DFT results

Compound & Symmetry & Case & Functional & Remark & Result & measured \\
\hline
CuHg2InS4 & Pmn21 & indium antisite on the copper site (InCu), in the growth that favours it most & r2SCAN with HSE06 band edges & further charges may be stable & formation energy with Fermi level in mid gap -0.14 eV & - \\
monoclinic magnesium wolframate & - & hydrogen interstitial (H_i), in the growth that favours it most & r2SCAN with HSE06 band edges & further charges may be stable & formation energy with Fermi level at valence band top (charge +1) -2.57 eV; formation energy with Fermi level at valence band top (charge 0) 1.22 eV; formation energy with Fermi level at valence band top (charge -1) 6.76 eV & - \\
C8H6N2O2S4 & P-1 & - & r2SCAN+D3(BJ)-ATM & - & hole mass (harmonic mean over directions) 0.842 m_e & - \\
SiO2(101) (I-42d)/Ga2O3(0001) (R-3c) interface & - & - & r2SCAN+rVV10 with HSE06 band edges & - & valence offset (film less substrate) -0.0478 eV; conduction offset (film less substrate) 3.14 eV & the interface of Ga2O3 with SiO2 (amorphous): valence band offset 1 eV (Ga2O3's edge is the higher, film, PECVD SiO2); the interface of SiO2 with Ga2O3: conduction band offset 2.9 eV (SiO2's edge is the higher, single crystal, SiO2 by ALD, XPS Kraut method) \\